First-principles data

[rMS-RPBEl] Lu3AgO6 (space group P2/m): unit-cell volume (Z = 1) = 134.0 Å³
[DFT-r2SCAN] Mo1 N3 Ta1 W1 (space group R3, no. 146): unit-cell volume (hexagonal axes, Z = 3) = 186.2 Å³
[r2SCAN+rVV10] Ag2 Bi5 Sr5 (space group C2/m, no. 12): unit-cell volume (24 atoms) = 787.4 Å³
[HSEsol] stannite-type Cu2ZnSiTe4: unit-cell volume = 415.5 Å³, number of atoms in the cell = 16
[DFT-PBEsol] Fe8 Hf1 Ta1 Zr2 (space group P3m1, no. 156): unit-cell volume = 160.3 Å³, number of atoms in the cell = 12, volume per atom = 13.36 Å³
[r2SCAN+rVV10] wurtz-stannite AgCd2GaS4: unit-cell volume (Z = 2) = 370.1 Å³
[rev-vdW-DF2] InSb2Te4 (space group R-3m): unit-cell volume (hexagonal axes) = 667.6 Å³, number of atoms in the cell = 21
[DFT-r2SCAN] Al3 La6 Li1 Se14 (space group P3, no. 143): unit-cell volume = 623.5 Å³, number of formula units Z = 1
[DFT-PBEsol] Fe2 Ga2 Ir2 Ti1 Zr1 (space group P-4m2, no. 115): unit-cell volume = 110.7 Å³, number of formula units Z = 1
[DFT-r2SCAN] Cm2MoN4 (space group Fddd): unit-cell volume (56 atoms) = 873.6 Å³
[r2SCAN+D3(BJ)-ATM] WS2 (tungsten disulfide) (space group P63/mmc, no. 194): unit-cell volume (Z = 2) = 109.2 Å³, volume per atom = 18.20 Å³
[r2SCAN+rVV10] Al5 Na3 P6 (space group P31m, no. 157): unit-cell volume (Z = 1) = 284.9 Å³
[DFT-HSE06] In1 Li1 O2 (space group P63/mmc, no. 194): unit-cell volume = 107.3 Å³, number of atoms in the cell = 8, volume per atom = 13.42 Å³
[RPBE] rutile tin dioxide: unit-cell volume = 79.64 Å³, number of formula units Z = 2
[r2SCAN+D3(BJ)-ATM] Pd2PtSn2 (space group Cmc21): unit-cell volume (20 atoms) = 353.4 Å³
[DFT-HSE06] ScO2 (space group C2/m): unit-cell volume = 125.9 Å³, number of atoms in the cell = 12
[TM] Cr1 Mo1 Ni8 (space group P4/m, no. 83): unit-cell volume = 108.7 Å³, number of formula units Z = 1, volume per atom = 10.87 Å³
[r2SCAN+rVV10] Pt1 S2 Se4 Sn1 Zr1 (space group Cm, no. 8): unit-cell volume = 427.6 Å³, number of formula units Z = 2
[r2SCAN+rVV10] Br6 S1 Sn4 (space group C2/m, no. 12): unit-cell volume (44 atoms) = 1331 Å³, volume per atom = 30.26 Å³
[DFT-r2SCAN] C1 Ga8 (space group P21, no. 4): unit-cell volume (72 atoms) = 1352 Å³
[r2SCAN+rVV10] CuAsBr (space group R-3m): unit-cell volume (hexagonal axes, 18 atoms) = 411.3 Å³
[PET-MAD-S 1.6 (machine-learned potential)] HfWO4 (space group Pc): unit-cell volume = 131.3 Å³, number of atoms in the cell = 12
[DFT-r2SCAN] Ti4WIr3 (space group I4/mmm): unit-cell volume (Z = 2) = 239.8 Å³, volume per atom = 14.99 Å³
[DFT-PBEsol] Au4 Ba1 Mg2 Si2 (space group P4/mmm, no. 123): unit-cell volume (9 atoms) = 173.1 Å³
[DFT-r2SCAN] Ti3MoC4 (space group R-3m): unit-cell volume (hexagonal axes) = 243.7 Å³, number of atoms in the cell = 24
[PET-OMat-S (machine-learned potential)] TaNbSb2 (space group Imm2): unit-cell volume = 172.4 Å³, number of atoms in the cell = 8, volume per atom = 21.55 Å³
[DFT-r2SCAN] pyroxene NaMnGe2O6: unit-cell volume (40 atoms) = 464.0 Å³
[Hartree-Fock] Ag3 Na1 S4 Zr1 (space group P-43m, no. 215): unit-cell volume = 288.0 Å³, number of formula units Z = 1
[DFT-PBEsol] Li2 Mg1 Zn1 (space group Fm-3m, no. 225): unit-cell volume (16 atoms) = 261.8 Å³, volume per atom = 16.36 Å³
[DFT-r2SCAN] As1 Rh4 Sc3 Te3 Ti1 (space group P-42m, no. 111): unit-cell volume (12 atoms) = 235.6 Å³
[DFT-PBE] Ni1 Pd1 Sn2 (space group Pmc21, no. 26): unit-cell volume (Z = 2) = 148.9 Å³
[DFT (LDA)] Cd4 Pb1 Se5 (space group Imm2, no. 44): unit-cell volume (20 atoms) = 584.1 Å³